Computed values

DFT-r2SCAN predicts that Hf3Ti2In3 (#71) has a bulk modulus of 111 GPa.
DFT-r2SCAN predicts that Sr2AlSbS5 (#36) has an electric field gradient V_zz at Al of -1.19 ×10²¹ V/m², an Al-site field-gradient asymmetry parameter of 0.44, a magnitude of the Al quadrupole coupling constant of 4.23 MHz, an Al NQR frequency ν_NQR (highest line) of 1.23 MHz, an electric field gradient V_zz at Sb of -17.5 ×10²¹ V/m² and a Sb-site field-gradient asymmetry parameter of 0.06.
r2SCAN+rVV10 with HSE06 band edges gives F on Se's site in Cd4Se3S (Pmn21) (site 4b at 0.25 0.33 0.12) (remark: further charges may be stable) a trap level E_t − E_v (−1/+1) of 1.69 eV and a trap depth E_c − E_t (−1/+1) of 0.04 eV.
r2SCAN with HSE06 band edges predicts that O incorporated on the N sublattice (O(N)) in Sr5Ti2N6 (#15) (site 8f at 0.06 0.48 0.38) (remark: further charges may be stable) has a 0–0 transition energy for hole capture starting from charge state 0 of 2.21 eV, a relaxation energy for hole capture in charge state 0 of 0.48 eV, an average vibrational quantum for hole capture by a center of charge 0 of 65 meV, a lower-bound Huang-Rhys factor for capture of a hole by the defect with charge 0 of 7.4, a classical barrier height E_b for nonradiative h⁺ capture at q = 0 of 1.54 eV and a peak emission energy E_em for hole capture at charge 0 (if radiative) of 1.73 eV.
DFT-r2SCAN gives PTO (#9) a ΔE_hull of 85 meV/atom, an atomisation energy per atom of 5.66 eV/atom, a ρ of 6.75 g/cm^3 and a formation energy per atom including spin-orbit coupling of -2.405 eV/atom. In the lab, PbTiO3 (macedonite, P4mm) shows a formation enthalpy of -1198.7 kJ/mol, or -2.4847 eV/atom (298.15 K). In the lab, PbTiO3 (tetragonal perovskite, P4mm) shows a density of 7.97 g/cm³.
DFT-HSE06 gives an As monovacancy (V(As)) in barium arsenate (#166) (remark: further charges may be stable) a trap level E_t − E_v (−5/−3) of 4.50 eV and a trap depth E_c − E_t (−5/−3) of 1.78 eV.
DFT-PBEsol predicts that Al2CS (#115) has an electron band mass of 0.26 m_e.
r2SCAN+U predicts that PbCu2(SeO3)2Br2 (#63) has a net magnetization of 0.00 μ_B/atom.
DFT-HSE06 gives the Zr–F complex (Zr(La)–F(O)) in A-lanthana a trap level E_t − E_v (+1/+2) of 4.62 eV, a trap depth E_c − E_t (+1/+2) of 0.68 eV, a trap level E_t − E_v (0/+1) of 4.65 eV and a trap depth E_c − E_t (0/+1) of 0.66 eV.
DFT-r2SCAN predicts that LiFePt6 (#225) has a reflectivity at 450 nm of 67 %, a reflectivity at 550 nm of 70 %, a reflectivity at 633 nm of 70 % and a reflectivity at 650 nm of 71 %.
HSE06+BSE predicts that Sr2HgO2Br2 (C2/m) has a lowest direct exciton binding energy of 1.033 eV, a spectral position of the lowest-energy bright exciton of 4.277 eV and a RI at 589 nm (incl. excitons) of 2.120.
r2SCAN+rVV10 gives Sn incorporated on the Zr sublattice (Sn(Zr)) in lanthanum zirconate (#227) (1 in 8) an energy of substitution of 5.38 eV.
DFT-r2SCAN predicts that a (02-21)-oriented surface of MgCu3 (#160) has a surface energy γ of 1.45 J m⁻².
DFT-HSE06 predicts that Ti incorporated on the Nb sublattice (Ti(Nb)) in Sr2NbN3 (#15) has a trap level E_t − E_v (+2/+3) of 0.50 eV and a trap depth E_c − E_t (+2/+3) of 2.86 eV.
DFT-r2SCAN gives IrAuZn2 (#123) an interband imaginary permittivity ε″ at 3 eV of 14 and an interband imaginary permittivity ε″ at 5 eV of 8.7.
DFT-r2SCAN predicts that ordered BaMg2.5Zn1.5 (#72) has an electric field gradient V_zz at Ba of 3.01 ×10²¹ V/m², a Ba-site field-gradient asymmetry parameter of 0.20, a magnitude of the Ba quadrupole coupling constant of 17.2 MHz and a Ba NQR frequency ν_NQR (highest line) of 8.65 MHz.
DFT (LDA) gives Y5P (#166) a density of states within about 0.2 eV of the Fermi energy of 1.316 states/eV per atom.
r2SCAN+rVV10 predicts that a (10-11)-oriented surface of Cs3Zr7BCl20 (#167) (outermost layer Cl, subsurface 2 Cl (out of ZrCl3), ZrCl2 (out of ZrCl4), ZrCl2 (out of ZrCl3) and Cl, from the bulk band edges) has a surface electron affinity χ of 3.93 eV.
DFT-r2SCAN predicts that Nb6VSn (#200) has an electric field gradient V_zz at Nb of 11.9 ×10²¹ V/m², a Nb-site field-gradient asymmetry parameter of 0.90, a magnitude of the Nb quadrupole coupling constant of 91.9 MHz, a Nb NQR frequency ν_NQR (highest line) of 14.2 MHz, an electric field gradient V_zz at V of 0.00 ×10²¹ V/m² and an electric field gradient V_zz at Sn of 0.00 ×10²¹ V/m².
AM05 gives B2 NiAl (Pm-3m) a formation enthalpy of -0.68 eV/atom. As measured, it has a formation enthalpy of -117 kJ/mol.
DFT-r2SCAN predicts that K3Ba2F8 (Cmmm) has an atomic volume of 18.9 Å3/atom.
DFT-r2SCAN predicts that Sc3Ni3Zn (#63) has a Sc 3d PDOS at E_F (states/eV/Sc atom) of 0.67, a Ni 3d PDOS at E_F (states/eV/Ni atom) of 0.27 and a Zn 3d PDOS at E_F (states/eV/Zn atom) of 0.011.
AFQMC on cohesion (against r2SCAN) predicts that HgP (C2/m) has an AFQMC correction to E_coh of 0.02 eV/atom.
DFT-r2SCAN gives Rb2Pt3NpO12 (#166) an abs(m_spin) on Pt (SOC) of 0.24 μ_B and a total spin magnetic moment with spin-orbit coupling of 2.55 μB per formula unit.